scheelite lutetium orthovanadate
functional: DFT (PBEsol)
conventional cell volume: 269.8 Å³
number of atoms in the cell: 24

intermetallic Sm2Fe4Co13 (No. 12)
functional: r2SCAN meta-GGA
conventional cell volume: 495.5 Å³
number of formula units Z: 2

Sr4As2O (I4/mmm)
functional: r²SCANh
conventional cell volume: 383.3 Å³
number of formula units Z: 2
volume per atom: 27.38 Å³

zircon-type YAsO4 (I41/amd)
functional: optB86b-vdW
conventional cell volume (Z = 4): 316.1 Å³
volume per atom: 13.17 Å³

Ba2InAsO6 (No. 225)
functional: r2SCAN meta-GGA
conventional cell volume: 526.4 Å³
number of formula units Z: 4

Ga4BN4As (No. 160)
functional: r²SCAN+rVV10
conventional cell volume (hexagonal axes): 376.8 Å³
number of formula units Z: 3

calcium gallium silicide Ca2GaSi (No. 38)
functional: rev-vdW-DF2
conventional cell volume (Z = 2): 200.1 Å³

vanadium niobium oxide VNbO5 (No. 10)
functional: PET-OMat-S (machine-learned potential)
conventional cell volume (14 atoms): 235.4 Å³
volume per atom: 16.82 Å³

tungsten molybdenum oxide WMoO4 (No. 187)
functional: r²SCAN+rVV10
conventional cell volume: 67.92 Å³
number of formula units Z: 1

tantalum molybdenum sulfide TaMo3S8 (No. 187)
functional: rev-vdW-DF2
conventional cell volume (12 atoms): 218.7 Å³

intermetallic Hf2Co3Al (No. 166)
functional: r2SCAN meta-GGA
conventional cell volume (hexagonal axes): 255.4 Å³
number of atoms in the cell: 18

BaNiIrSi2 (I-4m2)
functional: PET-OMat-S (machine-learned potential)
conventional cell volume: 203.0 Å³
number of formula units Z: 2

Sb2OSTe (No. 12)
functional: HSE06+D3(BJ)
conventional cell volume (Z = 4): 457.2 Å³

GaVO4 (gallium vanadate) (No. 12)
functional: r²SCAN+U
conventional cell volume: 271.4 Å³
number of atoms in the cell: 24

KSnBr3 (potassium tin tribromide) (No. 62)
functional: HSEsol
conventional cell volume (20 atoms): 634.6 Å³

intermetallic Pd2PtAl (No. 123)
functional: DFT-LDA
conventional cell volume: 55.51 Å³
number of formula units Z: 1

ruthenium silicide Ru6Si (No. 11)
functional: r2SCAN meta-GGA
conventional cell volume: 926.8 Å³
number of atoms in the cell: 70

body-centered cubic ruthenium
functional: GFN1-xTB (tight binding)
conventional cell volume: 30.38 Å³
number of atoms in the cell: 2
volume per atom: 15.19 Å³

scandium lead niobium oxide ScPb2NbO6 (No. 38)
functional: PET-OMAD-S (machine-learned potential)
conventional cell volume: 274.1 Å³
number of formula units Z: 2

AlBSb2 (No. 156)
functional: PET-OMat-S (machine-learned potential)
conventional cell volume (4 atoms): 96.40 Å³

strontium gold iodide SrAuI (No. 166)
functional: rev-vdW-DF2
conventional cell volume (hexagonal axes, Z = 6): 637.0 Å³
volume per atom: 35.39 Å³

YMnIn (Imma)
functional: r2SCAN meta-GGA
conventional cell volume (12 atoms): 272.0 Å³

cesium lead selenide Cs2PbSe2 (No. 12)
functional: DFT (PBE)
conventional cell volume: 840.6 Å³
number of atoms in the cell: 20

hafnium zirconium titanium oxide HfZr2TiO8 (No. 65)
functional: DFT (PBE)
conventional cell volume (24 atoms): 297.0 Å³
volume per atom: 12.38 Å³